Q: What does r²SCAN+rVV10 give for orthorhombic BiOSbSr4 (#63)?
A: The occupation n_6s per Bi atom is 1.8, the occupied Bi 6s band center relative to the valence band maximum is -9.72 eV, the occupation n_6p per Bi atom is 5.0, the occupied Bi 6p band center relative to the valence band maximum is -1.14 eV, the occupation n_5s per Sb atom is 1.8 and the occupied Sb 5s band center relative to the valence band maximum is -8.15 eV.

Q: What does r2SCAN give for hexagonal Hf2P2Pt (#194)?
A: The occupation n_5d per Hf atom is 3.1, the occupied Hf 5d band center relative to the Fermi level is -3.50 eV, the occupation n_5d per Pt atom is 8.7, the occupied Pt 5d band center relative to the Fermi level is -5.19 eV, the occupation n_3p per P atom is 3.8 and the occupied P 3p band center relative to the Fermi level is -5.01 eV.

Q: What does r2SCAN give for PdCu4Zn15 (P4/mmm)?
A: The occupation n_4d per Pd atom is 9.6, the occupied Pd 4d band center relative to the Fermi level is -3.68 eV, the occupation n_3d per Cu atom is 9.8, the occupied Cu 3d band center relative to the Fermi level is -3.67 eV, the occupation n_3d per Zn atom is 10 and the occupied Zn 3d band center relative to the Fermi level is -8.02 eV.

Task: estimate the r²SCAN+rVV10 result for triclinic C15H17AuBrN5 (#2).
Answer: occupation n_1s per H atom 0.7, occupied H 1s band center relative to the valence band maximum -5.92 eV, occupation n_4p per Br atom 5.7 and occupied Br 4p band center relative to the valence band maximum -0.25 eV

Q: What does r2SCAN give for BiGaAsO6 (P-31c)?
A: The occupation n_6s per Bi atom is 1.6, the occupied Bi 6s band center relative to the Fermi level is -8.76 eV, the occupation n_6p per Bi atom is 1.2, the occupied Bi 6p band center relative to the Fermi level is -4.78 eV, the occupation n_4s per Ga atom is 0.5 and the occupied Ga 4s band center relative to the Fermi level is -6.59 eV.

Q: What does r2SCAN give for Pd8In2Sn (Immm)?
A: The occupation n_5s per Sn atom is 1.3, the occupied Sn 5s band center relative to the Fermi level is -8.06 eV, the occupation n_5p per Sn atom is 2.4 and the occupied Sn 5p band center relative to the Fermi level is -4.14 eV.

Q: What does r²SCAN+U+rVV10 give for Rb2NiBr6 (Fm-3m)?
A: The occupation n_4p per Rb atom is 6.0, the occupied Rb 4p band center relative to the Fermi level is -9.20 eV, the occupation n_3d per Ni atom is 8.4, the occupied Ni 3d band center relative to the Fermi level is -3.49 eV, the occupation n_4p per Br atom is 5.4 and the occupied Br 4p band center relative to the Fermi level is -1.64 eV.

Q: What does r2SCAN give for hexagonal Ag2AuS6V3 (#189)?
A: The occupation n_3p per S atom is 4.6 and the occupied S 3p band center relative to the Fermi level is -4.32 eV.

Task: estimate the r2SCAN result for triclinic O8P2YbZn2 (#2).
Answer: occupation n_5d per Yb atom 0.8, occupied Yb 5d band center relative to the Fermi level -8.07 eV, occupation n_4f per Yb atom 13.8, occupied Yb 4f band center relative to the Fermi level -0.34 eV, occupation n_3d per Zn atom 9.9 and occupied Zn 3d band center relative to the Fermi level -9.05 eV

Q: What does r2SCAN give for hexagonal C2InNb4Sb (#187)?
A: The occupation n_4d per Nb atom is 4.2, the occupied Nb 4d band center relative to the Fermi level is -3.25 eV, the occupation n_5s per In atom is 1.1, the occupied In 5s band center relative to the Fermi level is -5.89 eV, the occupation n_5p per In atom is 2.1 and the occupied In 5p band center relative to the Fermi level is -3.06 eV.

Task: estimate the r2SCAN result for monoclinic BaC2N2S2 (#15).
Answer: occupation n_5p per Ba atom 6.0, occupied Ba 5p band center relative to the valence band maximum -11.30 eV, occupation n_2p per C atom 2.1, occupied C 2p band center relative to the valence band maximum -3.78 eV, occupation n_2p per N atom 3.8 and occupied N 2p band center relative to the valence band maximum -3.09 eV

Q: What does r2SCAN give for monoclinic BaGaN (#8)?
A: The occupation n_2p per N atom is 3.6 and the occupied N 2p band center relative to the Fermi level is -5.59 eV.

Task: estimate the r²SCAN+rVV10 result for rhombohedral Ce3Cs3S8Sn (#166).
Answer: occupation n_5p per Cs atom 6.0, occupied Cs 5p band center relative to the Fermi level -9.17 eV, occupation n_5d per Ce atom 1.8, occupation n_4f per Ce atom 1.0 and occupation n_5s per Sn atom 1.4

Task: estimate the r²SCAN+rVV10 result for C24H20N4O4 (P-1).
Answer: occupation n_2p per C atom 2.6, occupied C 2p band center relative to the valence band maximum -5.48 eV, occupation n_1s per H atom 0.6, occupied H 1s band center relative to the valence band maximum -6.74 eV, occupation n_2p per O atom 4.7 and occupied O 2p band center relative to the valence band maximum -3.38 eV

Q: What does r²SCAN+U give for CaMo(PO4)2 (C2/m)?
A: The occupation n_4d per Mo atom is 3.7, the occupied Mo 4d band center relative to the valence band maximum is -3.88 eV, the occupation n_3p per P atom is 1.0, the occupied P 3p band center relative to the valence band maximum is -6.06 eV, the occupation n_2p per O atom is 5.0 and the occupied O 2p band center relative to the valence band maximum is -3.90 eV.

Q: What does r²SCAN+rVV10 give for triclinic NiC8H12S4 (#2)?
A: The occupation n_3d per Ni atom is 8.6, the occupied Ni 3d band center relative to the valence band maximum is -2.15 eV, the occupation n_2p per C atom is 3.2, the occupation n_1s per H atom is 0.6, the occupied H 1s band center relative to the valence band maximum is -5.72 eV and the occupation n_3p per S atom is 4.2.

Q: What does r2SCAN give for langasite-type Ge2La3O14SbZn3?
A: The occupation n_4s per Ge atom is 0.5, the occupied Ge 4s band center relative to the valence band maximum is -6.96 eV, the occupation n_4p per Ge atom is 1.0, the occupied Ge 4p band center relative to the valence band maximum is -4.08 eV, the occupation n_5s per Sb atom is 0.7 and the occupied Sb 5s band center relative to the valence band maximum is -7.50 eV.

Q: What does r2SCAN give for NiAgIn (Cmcm)?
A: The occupation n_5p per In atom is 2.5 and the occupied In 5p band center relative to the Fermi level is -3.70 eV.

Task: estimate the r2SCAN result for SrB2S3O13 (Pnma).
Answer: occupation n_2p per B atom 1.1, occupied B 2p band center relative to the valence band maximum -7.05 eV, occupation n_3p per S atom 1.3, occupied S 3p band center relative to the valence band maximum -6.46 eV, occupation n_2p per O atom 4.9 and occupied O 2p band center relative to the valence band maximum -3.05 eV

Task: estimate the r2SCAN result for tetragonal As2LaRh5Sr (#123).
Answer: occupation n_5d per La atom 2.3, occupied La 5d band center relative to the Fermi level -2.42 eV, occupation n_4f per La atom 0.3, occupied La 4f band center relative to the Fermi level -1.74 eV, occupation n_4d per Rh atom 8.4 and occupied Rh 4d band center relative to the Fermi level -2.19 eV

Task: estimate the r2SCAN result for orthorhombic C4GaNb6 (#63).
Answer: occupation n_4d per Nb atom 4.0, occupied Nb 4d band center relative to the Fermi level -3.61 eV, occupation n_4s per Ga atom 1.1, occupied Ga 4s band center relative to the Fermi level -7.37 eV, occupation n_4p per Ga atom 2.3 and occupied Ga 4p band center relative to the Fermi level -3.01 eV

Q: What does r2SCAN give for FeCoNiZn (F-43m)?
A: The occupation n_3d per Fe atom is 6.7, the occupied Fe 3d band center relative to the Fermi level is -3.35 eV, the occupation n_3d per Co atom is 7.9, the occupied Co 3d band center relative to the Fermi level is -2.32 eV, the occupation n_3d per Ni atom is 8.9 and the occupied Ni 3d band center relative to the Fermi level is -2.36 eV.

Task: estimate the r2SCAN result for tetragonal Au4La5Zn (#123).
Answer: occupation n_3d per Zn atom 9.9 and occupied Zn 3d band center relative to the Fermi level -7.17 eV

Task: estimate the r²SCAN+rVV10 result for monoclinic AuBiSb2 (#12).
Answer: occupation n_5d per Au atom 9.6, occupied Au 5d band center relative to the Fermi level -4.82 eV, occupation n_6s per Bi atom 1.9, occupied Bi 6s band center relative to the Fermi level -10.94 eV, occupation n_6p per Bi atom 3.2 and occupied Bi 6p band center relative to the Fermi level -2.91 eV